{"compound": "wurtzite-derived Mg₂SbN₃", "method": "r2SCAN+rVV10", "conventional cell volume (24 atoms) [Å³]": 321.8}
{"compound": "Ca2Ni5Cu5", "space_group": "Pmmm", "method": "DFT (r2SCAN)", "conventional cell volume (Z = 1) [Å³]": 166.7, "volume per atom [Å³]": 13.89}
{"compound": "Ca3Zn9Al2", "space_group": "Immm", "method": "DFT (r2SCAN)", "conventional cell volume (Z = 2) [Å³]": 511.6, "volume per atom [Å³]": 18.27}
{"compound": "monoclinic Mo₆C₅", "space_group": "C2/m", "method": "DFT-PBE", "conventional cell volume [Å³]": 252.2, "number of formula units Z": 2}
{"compound": "orthorhombic BaZnF₄", "space_group": "Cmc2₁", "method": "r2SCAN+D3(BJ)-ATM", "conventional cell volume [Å³]": 351.9, "number of atoms in the cell": 24, "volume per atom [Å³]": 14.66}
{"compound": "orthorhombic Pb₂SnSTeSe", "space_group": "Cmcm", "method": "DFT-PBEsol", "conventional cell volume (Z = 4) [Å³]": 689.0, "volume per atom [Å³]": 28.71}
{"compound": "rhombohedral Lu₂C₃N₆", "space_group": "R3̄c", "method": "DFT (LDA)", "conventional cell volume (hexagonal axes, 66 atoms) [Å³]": 965.3, "volume per atom [Å³]": 14.63}
{"compound": "rhombohedral Sn₃Ge₃N₈", "space_group": "R3̄m", "method": "DFT-PBE", "conventional cell volume (hexagonal axes) [Å³]": 501.4, "number of formula units Z": 3}
{"compound": "cubic TaCuAgAl", "space_group": "F4̄3m", "method": "DFT (LDA)", "conventional cell volume (16 atoms) [Å³]": 238.4, "volume per atom [Å³]": 14.90}
{"compound": "hexagonal Nb₁₆Sn₅C₁₂", "space_group": "P6₃/mmc", "method": "r2SCAN+rVV10", "conventional cell volume (Z = 2) [Å³]": 905.5}
{"compound": "orthorhombic Ir₂NiAgAl₄", "space_group": "Cmmm", "method": "r2SCAN+rVV10", "conventional cell volume (Z = 2) [Å³]": 216.8}
{"compound": "rock-salt MgSe", "space_group": "Fm-3m", "method": "SevenNet-0 (machine-learned potential)", "conventional cell volume [Å³]": 167.5, "number of formula units Z": 4, "volume per atom [Å³]": 20.94}